Computed values

- Cd2Ge7O16 (P-4b2): r2SCAN meta-GGA in-plane electron effective mass m*_ab 0.30 m0, c-axis electron effective mass 0.32 m0